## In2PdMg3 (space group #65)
r2SCAN results
Bader partial charge averaged over Mg sites: 1.53 e
Bader partial charge averaged over Pd sites: -2.26 e
Bader partial charge averaged over In sites: -1.17 e

## monoclinic perovskite VLaO3, O vacancy (v_O) diffusion, ion charge: -2, path: the easiest that leads in all three directions
r2SCAN+U on a learned potential's paths results
3D migration barrier: 0.67 eV

## Al6P5As (space group #156), under 1.5 GPa
BEEF-vdW results
cell volume per atom: 20.9 Å³ per atom

## KScHBP2O9 (space group P-1)
r2SCAN results
highest lattice vibrational frequency: 3697 cm^-1
highest Γ-point LO phonon wavenumber: 3697 cm^-1
average phonon frequency ⟨ω⟩: 601 cm^-1
equivalent Debye temperature for the first phonon frequency moment: 1152 K
largest gap in the phonon spectrum: 2398 cm^-1
zero-point energy: 111.7 meV per atom

## Cd2HgSe3 (space group #9)
r2SCAN+rVV10 results
vibrational Helmholtz free energy at 50 K: 19 meV per atom
vibrational Helmholtz free energy at 100 K: 11 meV per atom
vibrational Helmholtz free energy at 200 K: -20 meV per atom
vibrational Helmholtz free energy at 298 K: -62 meV per atom
vibrational Helmholtz free energy at 600 K: -236 meV per atom
vibrational Helmholtz free energy at 1000 K: -526 meV per atom

## 1T-TiSe2, +2.4% strain along the [1-100] axis, no transverse cell relaxation
rVV10 results
minimum optical phonon frequency ω_min at the Γ point (imaginary modes negative): 109.4 cm^-1

## Zn3CaSr2 (space group #123)
r2SCAN results
450 nm reflectance: 61 %
550 nm reflectance: 60 %
633 nm reflectance: 59 %
650 nm reflectance: 59 %

## CdSnAsP (space group Cc), electrons
r2SCAN with spin–orbit coupling results
remark: The undoped crystal's own electrons and holes change the coefficient by 10 μV/K or more up to 10¹⁸ per cm³ at 900 K, and the second set's often at heavier doping and lower temperature too. Those values hang on the gap, and on giving electrons and holes the same relaxation time. r2SCAN usually makes a gap too narrow. HSE06 gives these bands a gap of 0.74 eV
900 K Seebeck coefficient when doped to 1e+18 carriers per cubic centimeter: -189 μV/K
900 K Seebeck coefficient when doped to 1e+19 carriers per cubic centimeter: -122 μV/K

## Ba2GeP2 (space group #14)
r2SCAN results
density: 4.54 g/cm^3
energy above the lowest-energy combination of other phases: -27 meV per atom
cohesive energy of the solid: 4.00 eV atom⁻¹

## YAsO3 (space group #160)
r2SCAN shifted to the HSE06 gap results
no(589 nm): 1.86
refractive index nc at 589 nm: 1.79

## hexagonal Y2O2S (space group P-3m1), Cr on Y's site
r2SCAN with HSE06 band edges results
double acceptor level (−/2−) above Ev: 3.99 eV

## SnKRbSeS2 (space group #2)
r2SCAN+rVV10 results
Sn–S nearest-neighbor distance: 2.34 Å
Sn–Se nearest-neighbor distance: 2.46 Å
K–S nearest-neighbor distance: 3.12 Å
Rb–S nearest-neighbor distance: 3.37 Å

## TaWCu2 (space group Pm)
HSE03 results
calculated band-gap energy: 0.00 eV

## AlLa2N3 (space group #15), holes
HSE06 with spin–orbit coupling results
max. power factor/τ (T = 300 K): 14 ×10¹⁰ W/(m K² s)
max. power factor/τ (T = 600 K): 25 ×10¹⁰ W/(m K² s)
max. power factor/τ (T = 900 K): 32 ×10¹⁰ W/(m K² s)

## TiCo2Ge (space group Fm-3m), (110) surface, 8.2 Å film
PBEsol results
electronic DOS in a window of about ±0.2 eV centered on the Fermi energy: 0.746 states/eV per atom
spin polarization around the Fermi energy: 2.20 %
maximum local spin moment: 0.551 Bohr magnetons

## InHfNbO6 (space group P-31c)
r2SCAN results
5s orbital population per In atom (occupied states): 0.5
occupied In 5s band centre relative to the VBM: -4.95 eV
5p orbital population per In atom (occupied states): 0.7
occupied In 5p band centre relative to the VBM: -3.44 eV
5d orbital population per Hf atom (occupied states): 1.7
occupied Hf 5d band centre relative to the VBM: -2.97 eV

## Y2AgC (space group R-3m)
r2SCAN results
average Bader volume of Y: 15.9 Å3
average Bader volume of Ag: 32.4 Å3
average Bader volume of C: 20.6 Å3

## Rb3KBr4F4 (space group #38)
SG4 results
remark: doubtful: it includes the strain energy of another functional's geometry
formation energy: -1.80 eV atom⁻¹

## Au6Mg2Ca (space group #71)
r2SCAN results
plasma energy ħω_p: 5.80 eV
rms band velocity at the Fermi level: 8.85 ×10⁵ m/s
resistivity–mean free path product (ρλ): 14.1 ×10⁻¹⁶ Ω m²
smallest intraband plasma frequency: 4.75 eV
maximum plasma frequency: 6.42 eV
product of resistivity and electron mean free path along the most favourable axis: 12.0 ×10⁻¹⁶ Ω m²

## HfGaSbO6 (space group #102)
r2SCAN results
absolute value of the nuclear quadrupole coupling constant of hafnium: 1474 MHz
highest nuclear quadrupole resonance frequency of hafnium: 311 MHz
EFG Vzz (Sb): -4.08 ×10²¹ V/m²
asymmetry parameter of the electric field gradient at Sb: 0.24
absolute value of the nuclear quadrupole coupling constant of antimony: 53.6 MHz
highest nuclear quadrupole resonance frequency of antimony: 15.9 MHz

## MoTiAs2 (space group #164)
r2SCAN results
ρλ product along the least favorable axis: 22.9 ×10⁻¹⁶ Ω m²

## AuBa2 (space group #166)
PET-OMAD-S (machine-learned potential) results
remark: without LO-TO splitting
ω_max(Γ): 88 cm^-1

## AgSbTeO6 (space group P-31c), holes
r2SCAN with spin–orbit coupling results
remark: The undoped crystal's own electrons and holes change the coefficient by 10 μV/K or more up to 10¹⁸ per cm³ at 600 K and up to 10²⁰ at 900 K, and the second set's often at heavier doping and lower temperature too. Those values, of which some even have their sign reversed, hang on the gap, and on giving electrons and holes the same relaxation time. r2SCAN usually makes a gap too narrow. HSE06 gives these bands a gap of 1.85 eV
300 K Seebeck coefficient when doped to 1e+18 carriers per cubic centimeter: 776 μV/K
300 K Seebeck coefficient when doped to 1e+19 carriers per cubic centimeter: 578 μV/K
300 K Seebeck coefficient when doped to 1e+20 carriers per cubic centimeter: 379 μV/K
300 K Seebeck coefficient when doped to 1e+21 carriers per cubic centimeter: 179 μV/K

## NaCaSiO4H (space group #4), Ca antisite on the Na site, growth conditions giving the lowest defect formation energy
r2SCAN with HSE06 band edges results
energy of defect formation with the Fermi level at the gap centre: 0.94 eV

## RhPd3Pt2 (space group P4/mmm)
r2SCAN with spin–orbit coupling results
magnetic anisotropy energy density: 3.26 MJ/m³
magnetic anisotropy ΔE: 1.8 meV per magnetic atom
μ₀H_K: 21 T
hardness parameter κ: 5.27
theoretical maximum energy product: 29 kJ/m³
spin magnetisation: 0.38 T

## Al3Ga2IrSc3 (space group #189)
r2SCAN results
plasma energy ħω_p: 3.05 eV
rms band velocity at the Fermi level: 4.33 ×10⁵ m/s
resistivity–mean free path product (ρλ): 24.5 ×10⁻¹⁶ Ω m²
smallest intraband plasma frequency: 2.93 eV
maximum plasma frequency: 3.26 eV
product of resistivity and electron mean free path along the most favourable axis: 22.2 ×10⁻¹⁶ Ω m²

## SrCu2SiSe4 (space group I222)
r2SCAN results
calculated band-gap energy: 0.66 eV

## Sc2Te3 (space group #70), +1.5% (100) biaxial strain, out-of-plane dimension fixed
MACE-MPA-0 (machine-learned potential) results
strain energy Es: 3.240 meV per atom
⟨σ∥⟩ (tension positive): 1.090 GPa

## Sn3Nb10Ge3 (space group #42)
r2SCAN results
4d orbital population per Nb atom (occupied states): 4.3
DOS-weighted average of E − EF over occupied Nb 4d states: -2.24 eV
5s orbital population per Sn atom (occupied states): 1.2
DOS-weighted average of E − EF over occupied Sn 5s states: -8.49 eV
5p orbital population per Sn atom (occupied states): 2.8
DOS-weighted average of E − EF over occupied Sn 5p states: -3.37 eV

## YPSe3S (space group P-1)
r2SCAN+rVV10 results
cell volume per atom: 26.1 Å³ per atom

## MoW2Se6 (space group #187)
r2SCAN+rVV10 and r2SCAN results
Fröhlich α (holes): 0.024
polaron binding energy Ep (holes): 0.83 meV
polaron effective mass mp* (holes): 0.94 m_e
average LO phonon energy: 34 meV

## CuCa8N2 (space group #12)
r2SCAN results
formation energy: -0.41 eV atom⁻¹